r²SCAN+U predicts that MnBa₃Sb₂O₉ in P-3m1, no. 164 (at 600 kelvin) has an intragrain lattice thermal conductivity along a for a grain size of 100 nm of 2.1 W/m·K, an intragrain lattice thermal conductivity along b for a grain size of 100 nm of 2.1 W/m·K and a phonon thermal conductivity in the c direction inside one 100 nm grain of 1.8 W/m·K. r2SCAN meta-GGA predicts that Mg₂CaP₂ in P-3m1, no. 164 (at 600 kelvin) has an intragrain lattice thermal conductivity along a for a grain size of 100 nm of 3.3 W/m·K, an intragrain lattice thermal conductivity along b for a grain size of 100 nm of 3.3 W/m·K and a phonon thermal conductivity in the c direction inside one 100 nm grain of 2.8 W/m·K.